Computed values

When Zn4O3S (I-42m, #121) is calculated with DFT (r2SCAN), the net spin moment is 0.00 Bohr magnetons per atom.
When V3Te2 (I4/mmm, #139) is calculated with r2SCAN+rVV10, the net spin moment is 0.17 Bohr magnetons per atom.